DFT results

We ran PET-OMat-S (machine-learned potential) on RbTaCl6 in No. 12 and found that its unit cell volume is 520.5 Å³, its number of atoms in the cell is 16 and its volume per atom is 32.53 Å³. We ran SevenNet-l3i5+D3(BJ) (machine-learned potential) on BiSbAlS4Cl in No. 8 and found that its unit cell volume is 341.8 Å³ and its number of formula units Z is 2.